DFT results

formula, symmetry, system, functional, remark, result
β-ZnP2, P21/c, "Si on P's site, site 4e at 0.08 0.74 0.89", HSE06, -, (0/+1) CTL above the VBM 0.32 eV; (0/+1) CTL below the CBM 1.11 eV; (−1/0) CTL above the VBM 0.91 eV; (−1/0) CTL below the CBM 0.53 eV
rhombohedral Sr6YAl(BO3)6, No. 148, Mg-on-Al substitution, r2SCAN with HSE06 band edges, further charges may be stable, (−1/0) CTL above the VBM 1.43 eV; (−1/0) CTL below the CBM 5.39 eV